Computed values

When monoclinic LaGaO2 (P21, #4) is calculated with r²SCAN, the cell volume is 1218 Å³ and the number of formula units Z is 18.
We ran MACE-MPA-0 (machine-learned potential) on trigonal IrRhAl (P3m1, #156) and found that its cell volume is 42.32 Å³, its number of formula units Z is 1 and its volume per atom is 14.11 Å³.
We ran BLYP on ScTiO (P4/nmm) and found that its cell volume (Z = 2) is 83.54 Å³.
We ran r2SCAN+U+rVV10 on monoclinic CuUBr6 (C2, #5) and found that its cell volume is 496.2 Å³, its number of atoms in the cell is 16 and its volume per atom is 31.01 Å³.